First-principles data

Q: What does LDA give for tetragonal Na2HgSe2 (I4/mmm)?
A: The cell volume V is 273.4 Å³ and the number of formula units Z is 2.

Q: What does rVV10 give for phenanthrene (C14H10)?
A: The conventional cell volume is 453.2 Å³ and the number of formula units Z is 2.

Q: What does PET-OMat-S (machine-learned potential) give for triclinic Zr3Au3Zn3Al2Ga (P-1)?
A: The unit cell volume (Z = 2) is 424.7 Å³ and the volume per atom is 17.70 Å³.

Q: What does r2SCAN give for triclinic CaHf7O15 (P1)?
A: The unit cell volume is 536.8 Å³ and the number of atoms in the cell is 46.

Task: estimate the r2SCAN+D3(BJ) result for monoclinic W2S3Se (Pc).
Answer: unit cell volume 223.6 Å³ and number of formula units Z 2

Task: estimate the r2SCAN result for cubic BaSrHgSn (F-43m).
Answer: unit cell volume (Z = 4) 563.0 Å³

Q: What does LDA give for NaGeSiN3 (Cm)?
A: The unit cell volume is 269.5 Å³, the number of formula units Z is 4 and the volume per atom is 11.23 Å³.

Q: What does r2SCAN give for orthorhombic ErRu2H5 (Cmmm)?
A: The unit cell volume (16 atoms) is 142.4 Å³.